First-principles data

With r²SCAN with HSE06's opening, we obtain for amorphous SiO<sub>2</sub>/predominantly crystalline HfO<sub>2</sub> with an oxide layer of 50% beryllium and 50% lanthanum at 3.6×10¹⁴ cations/cm² (remark: a learned potential made the glass; this method failed its lab check) a calculated slab band gap of 5.019 eV. With r²SCAN with HSE06's opening, we obtain for the amorphous SiO<sub>2</sub>/largely crystalline HfO<sub>2</sub> stack with an Ba–Dy oxide layer, 50% Ba and 50% Dy (remark: a learned potential made the glass; 4f levels left out) a calculated slab band gap of 4.806 eV.